ZrIr2Zn (P4/mmm) was studied in HSE12s, where its volume of the unit cell equals 61.51 Å³ and its number of atoms in the cell equals 4.
the Ru-Cu compound RuCu (#129) was studied in optB86b-vdW, where its volume of the unit cell equals 51.28 Å³ and its number of atoms in the cell equals 4.
Within r2SCAN, ordered Al₀.₇₅Ga₀.₂₅As (#215) is found to have a volume of the unit cell (8 atoms) of 183.5 Å³.
the manganese nickel silicide Mn₂NiSi₆ (#47) was studied in r2SCAN, where its volume of the unit cell equals 114.2 Å³ and its number of formula units Z equals 1.
the silver zinc indium telluride AgZn₂InTe₄ (#121) was studied in r2SCAN, where its volume of the unit cell (16 atoms) equals 499.4 Å³.
the Zr-Fe-Al-Ga compound Zr₄Fe₄AlGa (#12) was studied in PBEsol, where its volume of the unit cell (20 atoms) equals 312.9 Å³.
Within PET-OMat-S (machine-learned potential), the vanadium oxide VO₂ (#62) (remark: doubtful: it relaxed to a cell whose proportions differ from the given one's by over 8%) is found to have a volume of the unit cell (12 atoms) of 198.7 Å³.
Within rVV10, tetragonal BiOBr (P4/nmm) is found to have a volume of the unit cell of 130.4 Å³, a number of atoms in the cell of 6 and a volume per atom of 21.73 Å³.
Within PBEsol, ScAu2Zn2Ga (P-3m1) is found to have a volume of the unit cell of 99.36 Å³ and a number of atoms in the cell of 6.
Mg₃Zn₂CdS₃Se₃ (#157) was studied in PBE+D3(BJ), where its volume of the unit cell (Z = 1) equals 280.8 Å³.
Within PBE, SrMgSiSe₄ (#82) is found to have a volume of the unit cell (14 atoms) of 386.1 Å³.
Fe₂TeSe₃ (#6) was studied in r²SCAN+rVV10, where its volume of the unit cell equals 104.9 Å³ and its number of formula units Z equals 1.
Within HSEsol, CaGa2SnAs4 (I-42m) is found to have a volume of the unit cell of 424.5 Å³ and a number of atoms in the cell of 16.
Within r2SCAN, CdZnNI (#62) is found to have a volume of the unit cell (16 atoms) of 361.4 Å³.
La₂TiZnAs₂O₂ (#115) was studied in GAM, where its volume of the unit cell equals 159.1 Å³ and its number of atoms in the cell equals 8.
Mo3TiV2C6 (P3m1) was studied in r2SCAN, where its volume of the unit cell (Z = 1) equals 118.0 Å³.
the Ni-In compound Ni₁₃In₉ (#12) was studied in r2SCAN, where its volume of the unit cell equals 637.6 Å³ and its number of atoms in the cell equals 44.
Within PBE+D3(BJ), WHfS₃Te (#156) is found to have a volume of the unit cell of 125.4 Å³ and a number of atoms in the cell of 6.
In3AlP3Sb (R3m) was studied in BEEF-vdW, where its volume of the unit cell (hexagonal axes, 24 atoms) equals 661.3 Å³.
Cu₂HgSiSeS₂Te (#8) was studied in PBEsol, where its volume of the unit cell equals 345.5 Å³, its number of formula units Z equals 2 and its volume per atom equals 21.60 Å³.
Within HSE06, CaScAu2Ga2 (P-3m1) is found to have a volume of the unit cell of 122.1 Å³ and a number of atoms in the cell of 6.
the barium calcium selenide Ba₃CaSe₄ (#65) was studied in PBEsol, where its volume of the unit cell equals 523.6 Å³ and its number of formula units Z equals 2.
Within PBEsol, the Cd-Pb compound CdPb (#123) is found to have a volume of the unit cell (Z = 1) of 51.91 Å³ and a volume per atom of 25.95 Å³.
Pd₃NiSi₃Ge (#6) was studied in PBEsol, where its volume of the unit cell (Z = 1) equals 113.7 Å³.
the copper chloride CuCl (#141) was studied in PBE+D3(BJ), where its volume of the unit cell equals 324.2 Å³, its number of atoms in the cell equals 16 and its volume per atom equals 20.26 Å³.
Within r2SCAN, SnSi₃C₂Ge₂ (#35) is found to have a volume of the unit cell of 260.4 Å³ and a number of atoms in the cell of 16.
Within LAK, the manganese molybdenum oxide Mn₂Mo₃O₈ (#186) is found to have a volume of the unit cell (26 atoms) of 304.7 Å³ and a volume per atom of 11.72 Å³.
Sn4Ge3Si3 (R3m) was studied in GFN1-xTB (tight binding), where its volume of the unit cell (hexagonal axes) equals 806.5 Å³ and its number of formula units Z equals 3.
Within r2SCAN, the ruthenium iridium boride RuIr₂B₂ (#194) is found to have a volume of the unit cell of 111.7 Å³ and a number of atoms in the cell of 10.
Within HSE06, CaSb₂RuO₆ (#146) (remark: doubtful) is found to have a volume of the unit cell (hexagonal axes, 30 atoms) of 466.2 Å³ and a volume per atom of 15.54 Å³.
Cu₈O₃S (#111) was studied in PBEsol, where its volume of the unit cell equals 168.2 Å³ and its number of formula units Z equals 1.
the Zr-Cu-Al compound ZrCu₄Al (#216) was studied in r2SCAN, where its volume of the unit cell (24 atoms) equals 330.4 Å³ and its volume per atom equals 13.77 Å³.